compound, symmetry, case, theory, adsorption energy of intact NH₃ (RPBE) [eV]
HfZrO, P3m1, (0001) surface, RPBE, -0.34